DFT results

Cr2Ti3Hf2N7 [R3m] by r2SCAN+rVV10 => volume of the unit cell (hexagonal axes, 42 atoms) 414.5 Å³
C2 Fe1 Mn1 Y4 Zn2 [No. 139] by HSE06 hybrid DFT (remark: doubtful) => volume of the unit cell 390.6 Å³, number of atoms in the cell 20, volume per atom 19.53 Å³
As1 Ba3 Br2 Cl1 [No. 123] by TM => volume of the unit cell (7 atoms) 276.3 Å³
Fe2 Os1 P8 Ru1 [No. 12] by SevenNet-0+D3(BJ) (machine-learned potential) => volume of the unit cell (24 atoms) 318.7 Å³
Al1 Cu1 Pt1 [No. 40] by PET-MAD-S 1.6 (machine-learned potential) => volume of the unit cell 163.1 Å³, number of atoms in the cell 12
Ga3 Te2 [No. 164] by r2SCAN+rVV10 => volume of the unit cell (Z = 4) 570.8 Å³, volume per atom 28.54 Å³
Ni1 Sb1 Si1 [No. 61] by GGA-PBE => volume of the unit cell 412.8 Å³, number of formula units Z 8, volume per atom 17.20 Å³
Cd2 S1 Se1 [No. 141] by HISS => volume of the unit cell (16 atoms) 342.3 Å³
C2N2Se4 [P21/c] by PET-MAD-S 1.6+D3(BJ) (machine-learned potential) => volume of the unit cell 767.4 Å³, number of formula units Z 4, volume per atom 23.98 Å³
Cd2 S3 Sn1 [No. 164] by r2SCAN meta-GGA => volume of the unit cell (Z = 1) 130.5 Å³, volume per atom 21.75 Å³
In1 Sb2 Te4 [No. 166] by optB86b-vdW => volume of the unit cell (hexagonal axes, Z = 3) 665.3 Å³
LuHfZr2N [P4/mmm] by r2SCAN meta-GGA => volume of the unit cell 96.73 Å³, number of atoms in the cell 5
La3BiO6 [P21/c] by r2SCAN meta-GGA => volume of the unit cell (40 atoms) 732.0 Å³
C1 N2 Zn1 [No. 166] by PET-OMat-S (machine-learned potential) => volume of the unit cell (hexagonal axes, Z = 3) 132.3 Å³, volume per atom 11.03 Å³
Al3 As1 P1 Sb1 [No. 8] by r2SCAN meta-GGA => volume of the unit cell (Z = 4) 578.9 Å³
Cs2PbCuCl6 [I4/mmm] by r2SCAN+rVV10 => volume of the unit cell (20 atoms) 564.0 Å³
Li4 Ta5 W1 [No. 65] by r2SCAN+D3(BJ) => volume of the unit cell (20 atoms) 334.2 Å³
N2 V3 [No. 167] by r2SCAN meta-GGA => volume of the unit cell (hexagonal axes) 291.3 Å³, number of atoms in the cell 30, volume per atom 9.710 Å³
C5 Si4 Sn1 [No. 82] by GFN1-xTB (tight binding) => volume of the unit cell 231.7 Å³, number of formula units Z 2
Ge1 Hf2 O8 Sn1 [No. 119] by MACE-MPA-0+D3(BJ) (machine-learned potential) => volume of the unit cell 300.3 Å³, number of formula units Z 2
Au3 Ga5 Sr2 [No. 72] by r2SCAN meta-GGA => volume of the unit cell 846.0 Å³, number of atoms in the cell 40
L12 FeNi₃ [No. 221] by r2SCAN meta-GGA => volume of the unit cell 43.36 Å³, number of formula units Z 1
ZrTi [P4/mmm] by r2SCAN meta-GGA => volume of the unit cell 40.60 Å³, number of formula units Z 1
As1 N1 V2 [No. 194] by GGA-PBEsol => volume of the unit cell 90.90 Å³, number of atoms in the cell 8, volume per atom 11.36 Å³
Hf1 O3 Sr1 [No. 62] by r2SCAN meta-GGA => volume of the unit cell 273.0 Å³, number of formula units Z 4
Cd1 Hg1 S1 Se1 [No. 160] by DFT-LDA => volume of the unit cell (hexagonal axes) 306.8 Å³, number of formula units Z 3
Cl3 P1 S1 [No. 62] by r2SCAN+D4 => volume of the unit cell (20 atoms) 618.8 Å³
inverse perovskite Ba₃SiO by PET-OMat-S (machine-learned potential) => volume of the unit cell (Z = 4) 635.2 Å³
O23 Se11 Sr1 [No. 7] by r2SCAN+rVV10 => volume of the unit cell 1023 Å³, number of atoms in the cell 70
Ag1 F4 O1 V1 [No. 14] by r2SCAN meta-GGA => volume of the unit cell 364.3 Å³, number of formula units Z 4
Ag2 Cs1 S4 V1 [No. 40] by r2SCAN+rVV10 => volume of the unit cell 848.6 Å³, number of formula units Z 4
AgCd2AlSe4 [Pmm2] by PET-MAD-S 1.6 (machine-learned potential) => volume of the unit cell 215.3 Å³, number of formula units Z 1, volume per atom 26.91 Å³